PET-OMat-S (machine-learned potential) run on monoclinic Fe4In2Ni (space group C2/m) finished: unit cell volume (14 atoms) = 196.9 Å³